DFT results

Ca₂Ag₃In₂ (space group C2/m, no. 12) / r2SCAN / E_above_hull 57 meV/atom / cohesive energy Ec 2.85 eV/atom / DOS at EF 0.51 per eV per atom / bare electronic specific heat coefficient γ 8.40 mJ/(mol K²) / theoretical density 6.24 g cm⁻³
Y2CoAl8 (space group P4/mmm) / r2SCAN / E_above_hull 19 meV/atom / cohesive energy Ec 4.24 eV/atom / DOS at EF 0.29 per eV per atom / bare electronic specific heat coefficient γ 7.4 mJ/(mol K²) / theoretical density 3.84 g cm⁻³
BaNiRhP2 (space group I-4m2) / PBEsol+DMFT / linear specific heat coefficient γ 10.480 mJ/(mol K²)
Ca₆MoO₈ (space group I4/mmm, no. 139) / r²SCAN+U / heat capacity at constant volume (50 K) 27 J/(mol K) / heat capacity at constant volume (100 K) 112 J/(mol K) / heat capacity at constant volume (200 K) 248 J/(mol K) / heat capacity at constant volume (298 K) 306 J/(mol K) / heat capacity at constant volume (600 K) 354 J/(mol K) / heat capacity at constant volume (1000 K) 368 J/(mol K)
V₅Te₄ (space group C2/m, no. 12) / r2SCAN / entropy of lattice vibrations at 50 K 28.8 J/(mol K) / entropy of lattice vibrations at 100 K 100.8 J/(mol K) / entropy of lattice vibrations at 200 K 221.4 J/(mol K) / entropy of lattice vibrations at 298 K 303.3 J/(mol K) / entropy of lattice vibrations at 600 K 455.4 J/(mol K) / entropy of lattice vibrations at 1000 K 569.7 J/(mol K)
Co₂GaGe (space group Fm3̄m, no. 225) / PBEsol+DMFT / linear specific heat coefficient γ 27.248 mJ/(mol K²)
Co₂CuIn₂ (space group I4/mmm, no. 139), uniaxial [100] strain of -2.4% / PBEsol+DMFT / linear specific heat coefficient γ 85.50 mJ/(mol K²)
Li₂AcPd₃ (space group P6/mmm, no. 191) / r²SCAN, harmonic, at constant volume / CV(298 K) from r2SCAN harmonic phonons 135.0 J/(mol K)
BaZn₂GaSi (space group I4mm, no. 107) / r2SCAN / E_above_hull 23 meV/atom / cohesive energy Ec 2.87 eV/atom / DOS at EF 0.31 per eV per atom / bare electronic specific heat coefficient γ 3.70 mJ/(mol K²) / theoretical density 5.76 g cm⁻³
Y2NiMnO6 (space group P21/c) / r²SCAN+U / entropy of lattice vibrations at 50 K 7 J/(mol K) / entropy of lattice vibrations at 100 K 36 J/(mol K) / entropy of lattice vibrations at 200 K 110 J/(mol K) / entropy of lattice vibrations at 298 K 179 J/(mol K) / entropy of lattice vibrations at 600 K 330 J/(mol K) / entropy of lattice vibrations at 1000 K 451 J/(mol K)
SrIr4Ge2 (space group P42/mnm), element: Ge / PBEsol, harmonic, at constant volume / harmonic Cv(298 K) from PBEsol 165.9 J/(mol K)
amorphous Fe₀.₇₄Zr₀.₀₂Co₀.₀₁Cu₀.₀₁Si₀.₁₃B₀.₀₉ / r2SCAN (remark: a learned potential made the glass) / phonon entropy at room temperature 3.21 k_B per atom / phonon zero-point energy 44.4 meV/atom